Calculations on the Rh-In compound RhIn2 in Fm-3m with rSCAN yield a N(E) within ~0.2 eV of EF of 0.495 states/eV per atom and a mean Fermi speed of 8.898 10⁵ m/s. With HSE06 hybrid DFT, we obtain for magnesium iridium indium germanide (Mg2Ir4InGe3) in P-4m2 (remark: doubtful) a N(E) within ~0.2 eV of EF of 0.232 states/eV per atom.